According to MACE-MPA-0 (machine-learned potential), InGaPSb [Pmm2] has a volume of the conventional unit cell of 112.0 Å³ and a number of formula units Z of 1.
At the PBEsol level, Ag<sub>5</sub>BiF<sub>8</sub> [C2/m, monoclinic] shows a volume of the conventional unit cell of 450.3 Å³, a number of formula units Z of 2 and a volume per atom of 16.08 Å³.
According to SevenNet-l3i5 (machine-learned potential), K3NbO4 [I-42m] has a volume of the conventional unit cell (16 atoms) of 359.1 Å³.
According to r2SCAN+rVV10, MgAuScSiS4 [P1] has a volume of the conventional unit cell of 1459 Å³ and a number of atoms in the cell of 72.